{"formula": "iron gallium germanide (Fe3GaGe2)", "sg": "P6/mmm", "xc": "r2SCAN meta-GGA", "number of 4s electrons per germanium atom in filled states": 1.4, "occupied Ge 4s band centre relative to EF [eV]": -9.28, "number of 4p electrons per germanium atom in filled states": 2.9, "occupied Ge 4p band centre relative to EF [eV]": -4.02}
{"formula": "Y6PtP2S3", "sg": "C2/m", "xc": "r2SCAN meta-GGA", "number of 4d electrons per yttrium atom in filled states": 2.0, "number of 5d electrons per platinum atom in filled states": 9.0, "occupied Pt 5d band centre relative to EF [eV]": -3.69, "number of 3p electrons per phosphorus atom in filled states": 4.0, "occupied P 3p band centre relative to EF [eV]": -3.16, "number of 3p electrons per sulfur atom in filled states": 4.7}
{"formula": "palladium bromide (PdBr2)", "sg": "C2/c", "xc": "r2SCAN+rVV10", "number of 4d electrons per palladium atom in filled states": 8.9, "barycentre of the filled part of the Pd 4d band referenced to the valence band edge Ev [eV]": -2.01, "number of 4p electrons per bromine atom in filled states": 5.2, "barycentre of the filled part of the Br 4p band referenced to the valence band edge Ev [eV]": -2.94}
{"formula": "cesium indium plutonium iodide (CsIn2PuI6)", "sg": "P1", "xc": "r2SCAN+U", "number of 5p electrons per cesium atom in filled states": 6.0, "barycentre of the filled part of the Cs 5p band referenced to the valence band edge Ev [eV]": -8.51, "number of 5s electrons per indium atom in filled states": 1.9, "barycentre of the filled part of the In 5s band referenced to the valence band edge Ev [eV]": -2.96, "number of 5p electrons per indium atom in filled states": 0.9, "number of 6d electrons per plutonium atom in filled states": 2.0}
{"formula": "Ba3PuTi2O9", "sg": "P-3m1", "xc": "r2SCAN+U", "number of 3d electrons per titanium atom in filled states": 1.9, "barycentre of the filled part of the Ti 3d band referenced to the valence band edge Ev [eV]": -3.55, "number of 2p electrons per oxygen atom in filled states": 5.0, "barycentre of the filled part of the O 2p band referenced to the valence band edge Ev [eV]": -2.60}
{"formula": "In2ClF", "sg": "P2_1/m", "xc": "r2SCAN+rVV10", "number of 2p electrons per fluorine atom in filled states": 5.6, "barycentre of the filled part of the F 2p band referenced to the valence band edge Ev [eV]": -6.39}
{"formula": "intermetallic MgTiZn6", "sg": "P4/mmm", "xc": "r2SCAN meta-GGA", "number of 3d electrons per titanium atom in filled states": 3.5, "occupied Ti 3d band centre relative to EF [eV]": -1.39, "number of 3d electrons per zinc atom in filled states": 10, "occupied Zn 3d band centre relative to EF [eV]": -7.57}
{"formula": "intermetallic MgPd5Pt2", "sg": "Pbam", "xc": "r2SCAN meta-GGA", "number of 4d electrons per palladium atom in filled states": 9.3, "occupied Pd 4d band centre relative to EF [eV]": -2.65, "number of 5d electrons per platinum atom in filled states": 9.1, "occupied Pt 5d band centre relative to EF [eV]": -2.89}
{"formula": "BiInSnCl6", "sg": "P-31c", "xc": "r2SCAN+rVV10", "number of 5s electrons per tin atom in filled states": 2.0, "barycentre of the filled part of the Sn 5s band referenced to the valence band edge Ev [eV]": -5.12, "number of 5p electrons per tin atom in filled states": 1.3, "number of 3p electrons per chlorine atom in filled states": 5.4, "barycentre of the filled part of the Cl 3p band referenced to the valence band edge Ev [eV]": -3.25}
{"formula": "C9H5ClN2OS", "sg": "P-1", "xc": "r2SCAN+rVV10", "number of 2p electrons per carbon atom in filled states": 2.6, "barycentre of the filled part of the C 2p band referenced to the valence band edge Ev [eV]": -5.36, "number of 1s electrons per hydrogen atom in filled states": 0.6, "barycentre of the filled part of the H 1s band referenced to the valence band edge Ev [eV]": -6.13, "number of 2p electrons per oxygen atom in filled states": 4.2, "barycentre of the filled part of the O 2p band referenced to the valence band edge Ev [eV]": -6.10}
{"formula": "YBiGeO5", "sg": "Pbca", "xc": "r2SCAN meta-GGA", "number of 4d electrons per yttrium atom in filled states": 1.1, "barycentre of the filled part of the Y 4d band referenced to the valence band edge Ev [eV]": -2.64, "number of 6s electrons per bismuth atom in filled states": 1.7, "barycentre of the filled part of the Bi 6s band referenced to the valence band edge Ev [eV]": -7.73, "number of 6p electrons per bismuth atom in filled states": 1.4, "barycentre of the filled part of the Bi 6p band referenced to the valence band edge Ev [eV]": -3.12}
{"formula": "bismuth iron iodide (BiFe2I8)", "sg": "Cm", "xc": "r2SCAN+U+rVV10", "number of 6s electrons per bismuth atom in filled states": 2.0, "barycentre of the filled part of the Bi 6s band referenced to the valence band edge Ev [eV]": -10.59, "number of 6p electrons per bismuth atom in filled states": 2.3, "number of 3d electrons per iron atom in filled states": 6.2, "barycentre of the filled part of the Fe 3d band referenced to the valence band edge Ev [eV]": -4.77, "number of 5p electrons per iodine atom in filled states": 5.3}